First-principles data

At the vdW-DF-cx level, tetragonal ZrRuAg₂ (No. 123) (remark: doubtful) shows a mean Fermi velocity of 4.860 10⁵ m/s.

According to rSCAN, tetragonal Nb₂PtPd (No. 123) (remark: doubtful) has a mean Fermi velocity of 5.188 10⁵ m/s.

According to r2SCAN, L12-ordered Au₃Cu has a mean Fermi velocity of 8.980 10⁵ m/s.

According to PBEsol, TiIr (Pm-3m) (at 12 GPa) (remark: doubtful) has a mean Fermi velocity of 3.054 10⁵ m/s.

At the SG4 level, orthorhombic Ag₂CuSn (No. 38) (remark: doubtful) shows a mean Fermi velocity of 10.27 10⁵ m/s.

According to PBEsol, orthorhombic barium monosilicide (BaSi) (No. 63) (remark: doubtful) has a mean Fermi velocity of 3.285 10⁵ m/s.

According to TM, tetragonal Pd₂CuIn (No. 123) (+2% biaxial strain in the (110) plane, other dimensions held) (remark: doubtful) has a mean Fermi velocity of 5.728 10⁵ m/s.

At the PBEsol level, rhombohedral ordered Si₀.₅Sn₀.₅ (No. 166) (-1% uniaxial strain along [0001]) (remark: doubtful) shows a mean Fermi velocity of 4.548 10⁵ m/s.

According to r2SCAN, TiTaWAl (F-43m) (remark: doubtful) has a mean Fermi velocity of 1.892 10⁵ m/s.

According to r²SCAN+D3(BJ), InSb (P4/nmm) (remark: doubtful) has a mean Fermi velocity of 5.408 10⁵ m/s.

At the LDA level, hexagonal palladium sulfide (PdS) (No. 194) (-1% biaxial strain in the (0001) plane) (remark: doubtful) shows a mean Fermi velocity of 3.520 10⁵ m/s.

According to SOGGA, tetragonal WCo₂Ni (No. 123) has a mean Fermi velocity of 2.389 10⁵ m/s.

According to HSE06, AuPTe (Cm) (+1.2% uniaxial strain along [010]) (remark: doubtful) has a mean Fermi velocity of 7.648 10⁵ m/s.

At the rev-vdW-DF2 level, CsCl-type MnPd (remark: not the ground state; doubtful) shows a mean Fermi velocity of 4.833 10⁵ m/s.

According to r²SCAN-L, MnTe (P4/nmm) (remark: not the ground state; doubtful) has a mean Fermi velocity of 2.228 10⁵ m/s.

At the PBEsol level, tetragonal Mn₂FePb (No. 123) shows a mean Fermi velocity of 1.862 10⁵ m/s.